First-principles data

We ran r2SCAN meta-GGA on TaNb4Si3 (I4/mcm) and found that its volume of the unit cell (32 atoms) is 511.3 Å³. We ran r2SCAN meta-GGA on Mg3MoN4 (magnesium molybdenum nitride) (P-1, no. 2) and found that its cell volume V is 173.4 Å³ and its number of atoms in the cell is 16. When Sc2Ge5 (scandium germanide) (Pmm2, no. 25) is calculated with r2SCAN meta-GGA, the unit-cell volume is 1591 Å³ and the number of formula units Z is 11. We ran PBEsol+D3 on Zn3SeTe2 (P3m1, no. 156) and found that its unit cell volume (Z = 1) is 156.6 Å³ and its volume per atom is 26.10 Å³.